First-principles data

DFT (r2SCAN) gives MgTiCu₄ in P4/mmm, #123 an E_form of -0.06 eV atom⁻¹.
DFT (r2SCAN) predicts that Ca₃Pa₂PuN₆ in C2/m, #12 has a minimum protactinium–nitrogen bond distance d_min of 2.26 angstrom, a minimum plutonium–nitrogen bond distance d_min of 2.48 angstrom and a minimum calcium–nitrogen bond distance d_min of 2.51 angstrom.
DFT (r2SCAN) gives the (100) TlLa₁₆Ir₁₅O₄₈ surface in P1̄, #2 (remark: may be polar) a γ_surf of 1.24 J m⁻².
DFT (r2SCAN) gives Sc₂RuPdC in P4/mmm, #123 a L* (CIELAB colour) of 70, an a* (CIELAB colour) of 6, a colour coordinate b* of 4 and a C* (CIELAB color) of 7.
r²SCAN+rVV10 predicts that SrTeS3 in Pna21 has a phonon cutoff frequency of 372 cm^-1, a maximum longitudinal phonon frequency at the Gamma point of 372 cm^-1, a first moment of the normalized phonon density of states of 166 cm^-1, a first-moment Debye temperature of 318 K, a widest gap in the phonon density of states of 59 cm^-1 and an energy of zero-point lattice vibrations of 30.8 meV/atom.
PBEsol with spin–orbit coupling predicts that CsCl-type CaHg in Pm-3m has a phonon energy at which the cumulative resistivity at 77 K reaches 50% of its total of 5.7 meV.
r²SCAN+rVV10 gives RbCuSe4 in P212121 an elastic stiffness constant C11 of 82.7 GPa, an elastic stiffness constant C12 of 9.0 GPa, an elastic stiffness constant C13 of 7.8 GPa, an elastic stiffness constant C22 of 33.2 GPa, an elastic stiffness constant C23 of 11.5 GPa and an elastic stiffness constant C33 of 31.2 GPa.
DFT (r2SCAN) gives omeiite (OsAs₂) in Pnnm, #58 (T = 300 K) a cutoff frequency for 50% of the phonon heat transport of 94 cm^-1 and a cutoff frequency for 90% of the phonon heat transport of 204 cm^-1.
DFT (r2SCAN) predicts that MgZnSi₂O₆ in C2/c, #15 has an electron effective mass mn* (density of states) of 0.48 m0, a conduction band effective density of states Nc at 300 K of 8.3e+18 cm^-3, a gap to the next-higher conduction band of 2.36 eV, a hole effective mass mh* of 7.9 m0, a hole DOS mass mdh of 11 m0 and a Nv at 300 K of 9e+20 cm^-3.
DFT (r2SCAN) gives Zr₂Pt₂Al in P4/mbm, #127 a reflectivity (450 nm) of 53 %, a reflectivity (550 nm) of 54 %, a reflectivity (633 nm) of 54 % and a reflectivity (650 nm) of 55 %.
r²SCAN+rVV10 gives α-Th(110) on top of 4H SiC(112̄0), lattice match 3 (remark: this method failed a lab check: work of separation) a separation work of 2.70 J m⁻².
DFT (r2SCAN) predicts that Pr₂Te₄O₁₁ in C2/c, #15 (T = 300 K) has an upper cut-off frequency enclosing 50% of the integrated spectral thermal conductivity κ(ω) for 100 nm grains of 46 cm^-1 and an upper cut-off frequency enclosing 90% of the integrated spectral thermal conductivity κ(ω) for 100 nm grains of 182 cm^-1.
DFT (r2SCAN) gives Hf5NbC5 in C2/m a Hf 5d projected DOS at the Fermi level (states/eV per Hf atom) of 0.37, a Nb 4d projected DOS at the Fermi level (states/eV per Nb atom) of 0.30 and a C 2p projected DOS at the Fermi level (states/eV per C atom) of 0.12.
DFT (r2SCAN) predicts that Mn₂₂FeC₆ in Fm3̄m, #225 has an ωp of 0.78 eV, an RMS Fermi velocity of 0.67 ×10⁵ m/s, a ρ0 × λ of 59.2 ×10⁻¹⁶ Ω m² and a charge-current spin polarization Pj of 9 %.
DFT (r2SCAN) predicts that NiCu₃ in P6₃/mmc, #194 has an E_form of 0.04 eV atom⁻¹.
DFT (r2SCAN) predicts that Na₂CuF₄ in P2₁/c, #14 has a phonon cutoff frequency of 540 cm^-1, a maximum longitudinal phonon frequency at the Gamma point of 540 cm^-1, a first moment of the normalized phonon density of states of 244 cm^-1, a first-moment Debye temperature of 469 K, a widest gap in the phonon density of states of 52 cm^-1 and an energy of zero-point lattice vibrations of 45.5 meV/atom.